Q: What does r²SCAN give for HfZn3 (I4/mmm)?
A: The volume of the conventional unit cell (16 atoms) is 255.7 Å³.

Q: What does rev-vdW-DF2 give for GeTe (P63mc)?
A: The volume of the conventional unit cell is 136.8 Å³ and the number of formula units Z is 2.

Task: estimate the r2SCAN+rVV10 result for I6MoRb (P2_1/m).
Answer: volume of the conventional unit cell (Z = 2) 679.0 Å³

Q: What does rev-vdW-DF2 give for AsBrW (Pm)?
A: The volume of the conventional unit cell is 255.8 Å³ and the number of atoms in the cell is 12.